Formula, Symmetry, Method, Result, expt.
triclinic Bi2SiS5, "P-1, no. 2", r²SCAN+rVV10, calculated least direct gap 2.00 eV, -
NaFeO2, P213, HSE, calculated least direct gap 3.96 eV; density 3.14 g/cm³; energy above competing phases 108 meV/atom, NaFeO2 (phase not stated): density = 4.05 g/cm³